Computed values

* Sr4GeSeI2 in P2/m: optB88-vdW unit-cell volume 295.2 Å³, number of atoms in the cell 8
* AlGaNAs in #160: PBEsol unit cell volume (hexagonal axes, 24 atoms) 390.2 Å³
* Mo$_3$SnS$_2$Se$_6$ in #156: r2SCAN+D3(BJ) unit cell volume (12 atoms) 251.7 Å³, volume per atom 20.97 Å³
* Ni$_2$CaGeSi in #107: r2SCAN unit-cell volume (10 atoms) 157.2 Å³, volume per atom 15.72 Å³
* ScTi2H4 in Fd-3m: PBEsol unit-cell volume (56 atoms) 532.0 Å³
* SeBr in R-3: r2SCAN+D4 unit cell volume (hexagonal axes, Z = 18) 1364 Å³
* Mg$_2$YLiS$_4$ in #10: r2SCAN cell volume V (Z = 1) 151.4 Å³
* PtPdMnO$_6$ in #163: rev-vdW-DF2 unit cell volume 203.9 Å³, number of atoms in the cell 18
* Li3TlTe3 in Pm-3m: revPBE cell volume V 229.5 Å³, number of atoms in the cell 7
* PtSnSbS4Cl3 in P-1: r2SCAN+rVV10 cell volume V 506.2 Å³, number of atoms in the cell 20
* AlNaRb$_2$P$_2$ in #72: r2SCAN+rVV10 volume of the unit cell 634.3 Å³, number of atoms in the cell 24, volume per atom 26.43 Å³
* LaCoTeO6 in P312: r2SCAN conventional cell volume (Z = 1) 116.4 Å³